| formula | space group | case | theory | remark | result | lab value |
|---|---|---|---|---|---|---|
| HfTe2 | P63mc | +1.6% biaxial strain in the (0001) plane | LDA | - | mean density of states in a window of roughly ±0.2 eV centred on EF 0.257 states/eV per atom | - |
| Sc6SiC | P2/m | - | PBEsol | doubtful: the average over energy may be far from the value at the Fermi level itself, and can even change the other way | mean density of states in a window of roughly ±0.2 eV centred on EF 1.227 states/eV per atom | - |
| Ag8Cu | No. 12 | biaxial ε∥ = +3%, (100) plane | r2SCAN | - | mean density of states in a window of roughly ±0.2 eV centred on EF 0.254 states/eV per atom; strain energy per atom 14.01 meV atom⁻¹; direction-averaged in-plane stress σip (positive for tension) 4.335 GPa | - |
| ZnNiP | No. 139 | - | WC | - | mean density of states in a window of roughly ±0.2 eV centred on EF 0.245 states/eV per atom | - |
| CrS (chromous sulfide) | No. 194 | - | r2SCAN | not the ground state | mean density of states in a window of roughly ±0.2 eV centred on EF 0.421 states/eV per atom; near-EF spin polarization 75.68 %; highest spin moment of any atom 3.728 μ_B | CrS (C2/c): ordered moment 3.4 μB (for Cr, 77 K) |
| AlB3P2As2 | No. 156 | - | r²SCAN+D3(BJ)-ATM+SOC | - | mean density of states in a window of roughly ±0.2 eV centred on EF 0.120 states/eV per atom | - |
| NbTiB4 | P6/mmm | on the lattice of ZrTiB4 | r²SCAN+rVV10 | - | mean density of states in a window of roughly ±0.2 eV centred on EF 0.270 states/eV per atom; free-carrier plasma energy averaged over all directions 6.506 eV; in-plane Drude plasma frequency 6.574 eV; Drude ħω_p (c-axis component) 6.367 eV; direction-averaged resistivity scaling figure of merit (ρ0λ) 9.177 10⁻¹⁶ Ω m²; in-plane ρλ product 8.966 10⁻¹⁶ Ω m² | - |
| La2GaAl4Si | No. 38 | - | MS0 | doubtful | mean density of states in a window of roughly ±0.2 eV centred on EF 0.274 states/eV per atom | - |